Compound	Space group	Functional	ħω_p [eV]	Fermi-surface rms average of vF [×10⁵ m/s]	Product of resistivity and mean free path [×10⁻¹⁶ Ω m²]	Minimum plasma frequency [eV]	Maximum plasma frequency [eV]	ρ0λ along the best axis [×10⁻¹⁶ Ω m²]
monoclinic Sr4AgN	P2_1/c	r2SCAN meta-GGA	1.94	3.19	45.1	1.84	1.99	43.2